Simulation summary

- MgCdGe2As4 in #82: PET-OMat-S (machine-learned potential) cell volume 415.2 Å³, number of formula units Z 2, volume per atom 25.95 Å³
- La2RuScO6 (lanthanum ruthenium scandium oxide) in #87: MACE-MPA-0 (machine-learned potential) volume of the unit cell (20 atoms) 259.5 Å³, volume per atom 12.98 Å³
- magnesium oxide in #136: PET-OMat-S (machine-learned potential) unit-cell volume (8 atoms) 102.2 Å³
- intermetallic TiNb2Cd in #131: SevenNet-l3i5 (machine-learned potential) volume of the conventional unit cell 148.8 Å³, number of formula units Z 2, volume per atom 18.59 Å³
- YSc4N5 (yttrium scandium nitride) in #12: MACE-MPA-0 (machine-learned potential) cell volume 244.6 Å³, number of atoms in the cell 20, volume per atom 12.23 Å³
- thallium selenite in #8: r2SCAN cell volume 506.2 Å³, number of formula units Z 4
- L10 PtZn in #123: PET-OMat-S (machine-learned potential) unit cell volume (Z = 1) 29.24 Å³, volume per atom 14.62 Å³
- Sm2Ti3O9 (samarium titanium oxide) in #165: r2SCAN conventional cell volume (28 atoms) 336.6 Å³
- CaCd2As2 in P-3m1: r2SCAN cell volume V 121.1 Å³, number of formula units Z 1, volume per atom 24.22 Å³
- intermetallic Ti3MoRh in #63: r2SCAN cell volume V 308.2 Å³, number of atoms in the cell 20
- In3AlSb4 in Pc: HSE06 conventional cell volume 535.7 Å³, number of formula units Z 2
- Ti2Se5S in Pm: GFN1-xTB (tight binding) unit cell volume 144.1 Å³, number of formula units Z 1, volume per atom 18.01 Å³
- BaLa4Ti4O15 in P3c1: r2SCAN volume of the unit cell 608.6 Å³, number of formula units Z 2, volume per atom 12.68 Å³
- sodium hexafluoroferrate in #14: r2SCAN unit-cell volume 246.2 Å³, number of atoms in the cell 20
- CaLaGe3 in Fmmm: r2SCAN cell volume (40 atoms) 1038 Å³, volume per atom 25.96 Å³
- Y2O2BrCl in P4mm: PBE unit cell volume (6 atoms) 128.0 Å³
- Ag2BeSnSe4 in I-4: r2SCAN volume of the unit cell 392.0 Å³, number of atoms in the cell 16
- L21 Ru2MnGe: revPBE+D3 unit cell volume 208.0 Å³, number of atoms in the cell 16
- wurtzite MgS in P63mc: PBEsol cell volume V (4 atoms) 90.13 Å³
- ZnAl2ZrN4 in Pm: HSE06 unit-cell volume 95.94 Å³, number of formula units Z 1
- W4S2Te3Se3 in #6: r²SCAN+rVV10 cell volume V (12 atoms) 261.1 Å³, volume per atom 21.76 Å³
- Ta5SiSb2 in I4/mcm: r²SCAN+rVV10 cell volume (32 atoms) 563.2 Å³
- Hf2CSb in #194: HSE06 volume of the conventional unit cell (8 atoms) 138.2 Å³
- Hf3Zr3RhSb2 (hafnium zirconium rhodium antimonide) in #189: MS0 cell volume (Z = 1) 189.5 Å³, volume per atom 21.06 Å³
- CaAuGaAl2 in I4mm: SCAN+rVV10 cell volume 193.3 Å³, number of atoms in the cell 10
- Cs2VCl5 (cesium vanadium chloride) in #123: r²SCAN+U cell volume V (8 atoms) 270.8 Å³
- ThPt2Si2 (thorium platinum silicide) in #129: optB86b-vdW volume of the unit cell (10 atoms) 179.5 Å³
- RuIrAs3S in #2: r2SCAN cell volume V 204.0 Å³, number of atoms in the cell 12, volume per atom 17.00 Å³
- Mg3In2O6 in R3m: HSE06 unit cell volume (hexagonal axes) 419.6 Å³, number of atoms in the cell 33
- niobium phosphide in #187: SevenNet-0 (machine-learned potential) unit cell volume (2 atoms) 32.48 Å³, volume per atom 16.24 Å³
- Ru2Ga2Ge (ruthenium gallium germanide) in #164: SG4 unit cell volume 76.73 Å³, number of formula units Z 1, volume per atom 15.35 Å³
- Mg2In3Te5 in Immm: r²SCAN+rVV10 cell volume 567.4 Å³, number of atoms in the cell 20